When electrons in Hg3BeTe4 (P-43m) is calculated with HSE06 with spin–orbit coupling, the maximum power factor divided by relaxation time at 600 K with a Seebeck coefficient magnitude of at least 100 μV/K is 2.6 ×10¹⁰ W/(m K² s) and the maximum power factor divided by relaxation time at 900 K with a Seebeck coefficient magnitude of at least 100 μV/K is 6.8 ×10¹⁰ W/(m K² s).
When holes in NaAuTe (P63/mmc) is calculated with r2SCAN with spin–orbit coupling (remark: The undoped crystal's own electrons and holes change the coefficient by 10 μV/K or more up to 10²⁰ per cm³ at 300 K, up to 10²⁰ at 600 K and up to 10²⁰ at 900 K, and the second set's often at heavier doping and lower temperature too. Those values, of which some even have their sign reversed, hang on the overlap, and on giving electrons and holes the same relaxation time. r2SCAN can close a real gap), the highest power factor normalised by the relaxation time at 300 K is 6.3 ×10¹⁰ W/(m K² s), the highest power factor normalised by the relaxation time at 600 K is 20 ×10¹⁰ W/(m K² s) and the highest power factor normalised by the relaxation time at 900 K is 38 ×10¹⁰ W/(m K² s).
When holes in TlSe-type indium monotelluride is calculated with r2SCAN with spin–orbit coupling (remark: The undoped crystal's own electrons and holes change the coefficient by 10 μV/K or more up to 10¹⁹ per cm³ at 300 K, up to 10²⁰ at 600 K and up to 10²⁰ at 900 K, and the second set's often at heavier doping and lower temperature too. Those values, of which some even have their sign reversed, hang on the overlap, and on giving electrons and holes the same relaxation time. r2SCAN can close a real gap. HSE06 gives these bands a gap of 0.15 eV), the highest power factor normalised by the relaxation time at 300 K is 2.4 ×10¹⁰ W/(m K² s), the highest power factor normalised by the relaxation time at 600 K is 5.7 ×10¹⁰ W/(m K² s) and the highest power factor normalised by the relaxation time at 900 K is 9.1 ×10¹⁰ W/(m K² s).
We ran HSE06 with spin–orbit coupling on electrons in Nb3TeI7 (P3m1) and found that its highest power factor normalised by the relaxation time at 300 K is 6.6 ×10¹⁰ W/(m K² s), its highest power factor normalised by the relaxation time at 600 K is 12 ×10¹⁰ W/(m K² s) and its highest power factor normalised by the relaxation time at 900 K is 13 ×10¹⁰ W/(m K² s).
When holes in marcasite ruthenium diphosphide is calculated with r2SCAN with spin–orbit coupling (remark: The undoped crystal's own electrons and holes change the coefficient by 10 μV/K or more up to 10¹⁸ per cm³ at 600 K and up to 10¹⁹ at 900 K, and the second set's often at heavier doping and lower temperature too. Those values hang on the gap, and on giving electrons and holes the same relaxation time. r2SCAN usually makes a gap too narrow. HSE06 gives these bands a gap of 1.05 eV), the maximum power factor divided by relaxation time at 300 K with a Seebeck coefficient magnitude of at least 100 μV/K is 17 ×10¹⁰ W/(m K² s).
We ran HSE06 with spin–orbit coupling on holes in BaCaMgTe3 (Cmcm) and found that its maximum power factor divided by relaxation time at 300 K with a Seebeck coefficient magnitude of at least 100 μV/K is 4.7 ×10¹⁰ W/(m K² s).
When electrons in AgMoO3F (P21/m) is calculated with HSE06 with spin–orbit coupling, the highest power factor normalised by the relaxation time at 300 K is 13 ×10¹⁰ W/(m K² s), the highest power factor normalised by the relaxation time at 600 K is 30 ×10¹⁰ W/(m K² s) and the highest power factor normalised by the relaxation time at 900 K is 33 ×10¹⁰ W/(m K² s).
When holes in InSb2S4F (C2/m) is calculated with r2SCAN with spin–orbit coupling, the highest power factor normalised by the relaxation time at 300 K is 8.2 ×10¹⁰ W/(m K² s), the highest power factor normalised by the relaxation time at 600 K is 16 ×10¹⁰ W/(m K² s) and the highest power factor normalised by the relaxation time at 900 K is 26 ×10¹⁰ W/(m K² s).
We ran r2SCAN with spin–orbit coupling on electrons in Sr3GeN3 (R-3) (remark: The undoped crystal's own electrons and holes change the coefficient by 10 μV/K or more up to 10¹⁹ per cm³ at 600 K and up to 10²⁰ at 900 K, and the second set's often at heavier doping and lower temperature too. Those values hang on the gap, and on giving electrons and holes the same relaxation time. r2SCAN usually makes a gap too narrow. HSE06 gives these bands a gap of 0.79 eV) and found that its highest power factor normalised by the relaxation time at 300 K is 4.4 ×10¹⁰ W/(m K² s), its highest power factor normalised by the relaxation time at 600 K is 11 ×10¹⁰ W/(m K² s) and its highest power factor normalised by the relaxation time at 900 K is 18 ×10¹⁰ W/(m K² s).
We ran HSE06 with spin–orbit coupling on electrons in As2TeSe2 (R-3m) and found that its highest power factor normalised by the relaxation time at 300 K is 15 ×10¹⁰ W/(m K² s), its highest power factor normalised by the relaxation time at 600 K is 44 ×10¹⁰ W/(m K² s) and its highest power factor normalised by the relaxation time at 900 K is 84 ×10¹⁰ W/(m K² s).
When holes in lithium yttrium tungstate (P2/c) is calculated with HSE06 with spin–orbit coupling, the highest power factor normalised by the relaxation time at 300 K is 7.9 ×10¹⁰ W/(m K² s).
When electrons in Cu3AsSe2S2 (C2) is calculated with HSE06 with spin–orbit coupling, the highest power factor normalised by the relaxation time at 300 K is 4.8 ×10¹⁰ W/(m K² s), the highest power factor normalised by the relaxation time at 600 K is 14 ×10¹⁰ W/(m K² s) and the highest power factor normalised by the relaxation time at 900 K is 24 ×10¹⁰ W/(m K² s).
When electrons in SiS (Cmc21) is calculated with r2SCAN with spin–orbit coupling (remark: The undoped crystal's own electrons and holes change the coefficient by 10 μV/K or more up to 10¹⁹ per cm³ at 600 K and up to 10¹⁹ at 900 K, and the second set's often at heavier doping and lower temperature too. Those values hang on the gap, and on giving electrons and holes the same relaxation time. r2SCAN usually makes a gap too narrow. HSE06 gives these bands a gap of 0.83 eV), the highest power factor normalised by the relaxation time at 300 K is 6.5 ×10¹⁰ W/(m K² s), the highest power factor normalised by the relaxation time at 600 K is 18 ×10¹⁰ W/(m K² s) and the highest power factor normalised by the relaxation time at 900 K is 29 ×10¹⁰ W/(m K² s).
When holes in Sr8P5F (I-4) is calculated with r2SCAN with spin–orbit coupling, the highest power factor normalised by the relaxation time at 300 K is 8.5 ×10¹⁰ W/(m K² s), the highest power factor normalised by the relaxation time at 600 K is 18 ×10¹⁰ W/(m K² s) and the highest power factor normalised by the relaxation time at 900 K is 22 ×10¹⁰ W/(m K² s).
We ran HSE06 with spin–orbit coupling on electrons in Zn4B6O12Se (I-43m) and found that its highest power factor normalised by the relaxation time at 300 K is 2.8 ×10¹⁰ W/(m K² s), its highest power factor normalised by the relaxation time at 600 K is 7.8 ×10¹⁰ W/(m K² s) and its highest power factor normalised by the relaxation time at 900 K is 14 ×10¹⁰ W/(m K² s).
We ran HSE06 with spin–orbit coupling on holes in Cu2ZrSeS2 (C2/m) and found that its highest power factor normalised by the relaxation time at 600 K is 23 ×10¹⁰ W/(m K² s) and its highest power factor normalised by the relaxation time at 900 K is 38 ×10¹⁰ W/(m K² s).
When holes in Ag2CdSiTe4 (I-42m) is calculated with r2SCAN with spin–orbit coupling (remark: The undoped crystal's own electrons and holes change the coefficient by 10 μV/K or more up to 10¹⁸ per cm³ at 600 K and up to 10¹⁹ at 900 K, and the second set's often at heavier doping and lower temperature too. Those values, of which some even have their sign reversed, hang on the gap, and on giving electrons and holes the same relaxation time. r2SCAN usually makes a gap too narrow. HSE06 gives these bands a gap of 0.90 eV), the highest power factor normalised by the relaxation time at 300 K is 9.4 ×10¹⁰ W/(m K² s), the highest power factor normalised by the relaxation time at 600 K is 28 ×10¹⁰ W/(m K² s) and the highest power factor normalised by the relaxation time at 900 K is 45 ×10¹⁰ W/(m K² s).
When electrons in SrLaAgSe2S (Cmcm) is calculated with HSE06 with spin–orbit coupling, the highest power factor normalised by the relaxation time at 300 K is 3.9 ×10¹⁰ W/(m K² s), the highest power factor normalised by the relaxation time at 600 K is 12 ×10¹⁰ W/(m K² s) and the highest power factor normalised by the relaxation time at 900 K is 22 ×10¹⁰ W/(m K² s).
We ran HSE06 with spin–orbit coupling on electrons in MgCdTeSe (I212121) and found that its highest power factor normalised by the relaxation time at 300 K is 1.7 ×10¹⁰ W/(m K² s), its highest power factor normalised by the relaxation time at 600 K is 4.6 ×10¹⁰ W/(m K² s) and its highest power factor normalised by the relaxation time at 900 K is 8.2 ×10¹⁰ W/(m K² s).
We ran HSE06 with spin–orbit coupling on holes in Si2(CN2)N2 (Aea2) and found that its highest power factor normalised by the relaxation time at 300 K is 16 ×10¹⁰ W/(m K² s), its highest power factor normalised by the relaxation time at 600 K is 28 ×10¹⁰ W/(m K² s) and its highest power factor normalised by the relaxation time at 900 K is 32 ×10¹⁰ W/(m K² s).
We ran HSE06 with spin–orbit coupling on holes in Sr2VN3 (C2/c) and found that its highest power factor normalised by the relaxation time at 300 K is 13 ×10¹⁰ W/(m K² s), its highest power factor normalised by the relaxation time at 600 K is 23 ×10¹⁰ W/(m K² s) and its highest power factor normalised by the relaxation time at 900 K is 30 ×10¹⁰ W/(m K² s).
We ran HSE06 with spin–orbit coupling on holes in Sr4RhTaO8 (Cmmm) and found that its highest power factor normalised by the relaxation time at 300 K is 13 ×10¹⁰ W/(m K² s), its highest power factor normalised by the relaxation time at 600 K is 17 ×10¹⁰ W/(m K² s) and its highest power factor normalised by the relaxation time at 900 K is 18 ×10¹⁰ W/(m K² s).
When holes in CaZn2N2 (P-3m1) is calculated with r2SCAN with spin–orbit coupling, the highest power factor normalised by the relaxation time at 300 K is 9.0 ×10¹⁰ W/(m K² s), the highest power factor normalised by the relaxation time at 600 K is 32 ×10¹⁰ W/(m K² s) and the highest power factor normalised by the relaxation time at 900 K is 59 ×10¹⁰ W/(m K² s).
When electrons in BaAl4Sb2O12 (I4/m) is calculated with r2SCAN with spin–orbit coupling, the highest power factor normalised by the relaxation time at 300 K is 2.8 ×10¹⁰ W/(m K² s), the highest power factor normalised by the relaxation time at 600 K is 7.4 ×10¹⁰ W/(m K² s) and the highest power factor normalised by the relaxation time at 900 K is 13 ×10¹⁰ W/(m K² s).